DFT results

formula, space group, method, result
CuNSc3, Cmcm, r²SCAN, site moments (Cu) 0.05 μB
"cubic BeS(111)B/cubic Si(111) interface, fit 3", -, r2SCAN+rVV10 with HSE06 band edges, valence offset (film less substrate) -1.67 eV; conduction offset (film less substrate) 1.29 eV
CoPt12Re3, P4/mmm, r2SCAN+rVV10, density of states within about 0.4 eV of the Fermi level 0.955 states/eV per atom; spin polarisation near the Fermi level -1.70 %; largest spin moment on one atom 2.106 μB
AgCuGa2Pt4, Cmmm, vdW-DF3-opt2, density of states within about 0.4 eV of the Fermi level 0.258 states/eV per atom